r2SCAN+rVV10 run on C7H5Cl5OTi (space group P-1) finished: field gradient Vzz (Ti) = 1.69 ×10²¹ V/m², field gradient's asymmetry (Ti) = 0.66, quadrupole coupling size (Ti) = 10.1 MHz, highest NQR line (Ti) = 2.06 MHz, field gradient Vzz (O) = -13.3 ×10²¹ V/m², field gradient's asymmetry (O) = 0.46
DFT (r2SCAN) run on Cu3O3F (space group P-1, No. 2) finished: electrons per atom (filled shells, Cu 3d) = 9.2, band centre from the valence band top (filled shells, Cu 3d) = -2.92 eV, electrons per atom (filled shells, O 2p) = 5.0, band centre from the valence band top (filled shells, O 2p) = -3.97 eV, electrons per atom (filled shells, F 2p) = 5.7, band centre from the valence band top (filled shells, F 2p) = -4.89 eV
hybrid DFT (HSE06) run on BaPaBr6 (space group C2/m, No. 12) finished: calculated least direct gap = 3.23 eV
DFT (r2SCAN) run on Ba2RhAu3Sn4 (space group P-4m2, No. 115) finished: permittivity at 633 nm (ε1) = -5.3, permittivity at 633 nm (ε2) = 14
r2SCAN+U run on Fe12O13 (space group P1) finished: bulk modulus = 161 GPa
r2SCAN+U+rVV10 run on CsDyVBr6 (space group P312, No. 149) finished: nearest neighbours (V–Br) = 2.66 Å, nearest neighbours (Dy–Br) = 2.79 Å, nearest neighbours (Cs–Br) = 3.56 Å
DFT (r2SCAN) run on silicon(IV) oxide (space group I-42d, No. 122) finished: Frohlich mass (hole) = 4.1 m_e, Frohlich mass (electron) = 0.55 m_e
DFT (r2SCAN) run on Na4CdP2 (space group R-3m, No. 166) finished: energy of formation = -0.46 eV/atom
DFT (r2SCAN) run on Cs2KNa2ReO6 (space group C2/m, No. 12) finished: electron density of states mass = 1.8 m_e, effective density of conduction states at 300 K = 5.9e+19 per cm³, distance to the next conduction band = 0.24 eV, hole mass = 6.5 m_e, hole density of states mass = 8.2 m_e, effective density of valence states at 300 K = 5.9e+20 per cm³
r2SCAN+rVV10 run on CsLaCd2Cl8 (space group P-1, No. 2) finished: energy above hull = 117 meV/atom, cohesive energy = 3.49 eV/atom, density = 3.54 g/cm³
hybrid DFT (HSE06) run on CaMg3Ti4O12 (space group Pm, No. 6) (remark: doubtful: the cell and its end members may not have kept one structure) finished: energy of mixing from CaTiO3 and MgTiO3 in the Pnma structure = 18.65 meV/atom
DFT (r2SCAN) run on Nb5AlAs2 (space group I4/mcm, No. 140) finished: colour CIELAB (L*) = 79, colour CIELAB (a*) = 0.00, colour CIELAB (b*) = 2, colour CIELAB (C*) = 2